HSE06 with spin–orbit coupling gives holes in PtN2 (space group Pa-3) a peak relaxation-time-normalized power factor at room temperature of 27 ×10¹⁰ W/(m K² s), a peak relaxation-time-normalized power factor at 600 K of 83 ×10¹⁰ W/(m K² s) and a peak relaxation-time-normalized power factor at 900 K of 150 ×10¹⁰ W/(m K² s).